First-principles data

At the r²SCAN+rVV10 level, the tetragonal MoSi$_2$(001)/rhombohedral KLaTe$_2$(10-14) interface (remark: this method failed a lab check: work of separation) shows a work of separation of 0.858 J/m^2.